formula; space group; theory; result
SnSi2; I4/mmm, no. 139; PET-OMAD-S (machine-learned potential); "cell volume 112.8 Å³; number of atoms in the cell 6"
ScPd2Si2; I4/mmm; DFT-r2SCAN; "unit cell volume 160.0 Å³; number of atoms in the cell 10"
ScNi3Ga2; P63/mmc, no. 194; DFT-r2SCAN; unit cell volume (Z = 2) 160.8 Å³
La3AgGa; Cmcm; DFT-r2SCAN; "cell volume (20 atoms) 594.2 Å³; volume per atom 29.71 Å³"
Ti4Co2LiIn4; P2/m, no. 10; SevenNet-l3i5 (machine-learned potential); unit cell volume (11 atoms) 198.0 Å³
WGeSi; I4mm; DFT-PBE; unit cell volume (Z = 2) 87.35 Å³
antimony telluride; Fmm2, no. 42; rev-vdW-DF2; "conventional cell volume 671.6 Å³; number of formula units Z 4"
BaGeSi5N8; Cm, no. 8; DFT-HSE06; unit cell volume (Z = 2) 367.2 Å³
PbGdV2O5; P4/mmm, no. 123; CHGNet 0.3.0 (machine-learned potential); "cell volume V 122.3 Å³; number of formula units Z 1"
NiCuAg; Cmcm, no. 63; EAM (force field); unit cell volume (Z = 4) 165.5 Å³
Mo2CSi; P-6m2, no. 187; DFT-r2SCAN; conventional cell volume (Z = 1) 49.92 Å³
KNaCdSe2; I-4m2, no. 119; DFT (LDA); unit cell volume (Z = 2) 255.1 Å³
cadmium oxide; Fm-3m, no. 225; DFT-HSE06; cell volume (Z = 4) 104.2 Å³
BTaO4; F-43m; AM05; cell volume (Z = 4) 440.8 Å³
MgBeGe2As4; I-4, no. 82; DFT-r2SCAN; "unit cell volume 354.9 Å³; number of formula units Z 2"
CsKPdC2; P41212, no. 92; DFT-r2SCAN; "unit cell volume 1065 Å³; number of atoms in the cell 40; volume per atom 26.62 Å³"
HfZrSe4; P21/m, no. 11; DFT (LDA); unit-cell volume (12 atoms) 283.0 Å³
Zn5Mn3O8; Pm, no. 6; r²SCAN+U; "cell volume V (16 atoms) 198.1 Å³; volume per atom 12.38 Å³"
TaNbWC2; P2/m, no. 10; DFT-HSE06; unit cell volume (Z = 2) 122.2 Å³
B3As2N; Cmc21, no. 36; DFT-PBEsol; volume of the unit cell (24 atoms) 253.8 Å³
Hg2GeO4; Fddd, no. 70; DFT-r2SCAN; "unit-cell volume (56 atoms) 830.5 Å³; volume per atom 14.83 Å³"
molybdenum mononitride; P63/mmc, no. 194; DFT-r2SCAN; conventional cell volume (12 atoms) 120.4 Å³
Co23Rh24AuAs24; Pm; DFT-r2SCAN; cell volume (Z = 1) 941.8 Å³
BaMn2(PO4)2; P-3, no. 147; DFT-r2SCAN; "cell volume V (13 atoms) 206.7 Å³; volume per atom 15.90 Å³"